formula	symmetry	functional	remark	result
Hg2CdTe3	Cc	HSE06 + SOC	-	intrinsic thermopower along the third most conductive direction at room temperature -243 μV K⁻¹; intrinsic thermopower along the third most conductive direction at 600 K -134 μV K⁻¹; intrinsic thermopower along the third most conductive direction at 900 K -102 μV K⁻¹
zirconium pentatelluride (ZrTe5)	Cm, No. 8	HSE06 + SOC	-	intrinsic thermopower along the third most conductive direction at room temperature -200 μV K⁻¹; intrinsic thermopower along the third most conductive direction at 600 K -79 μV K⁻¹; intrinsic thermopower along the third most conductive direction at 900 K -38 μV K⁻¹
AgAuF6	R-3, No. 148	r²SCAN + SOC	The undoped crystal's own electrons and holes change the coefficient by 10 μV/K or more up to 10¹⁸ per cm³ at 600 K and up to 10¹⁹ at 900 K, and the second set's often at heavier doping and lower temperature too. Those values hang on the gap, and on giving electrons and holes the same relaxation time. r2SCAN usually makes a gap too narrow. HSE06 gives these bands a gap of 1.39 eV	thermoelectric power of the undoped crystal at 600 K 166 μV K⁻¹; thermoelectric power of the undoped crystal at 900 K 77 μV K⁻¹
half-Heusler TiIrAs	F-43m	HSE06 + SOC	-	thermoelectric power of the undoped crystal at 900 K -182 μV K⁻¹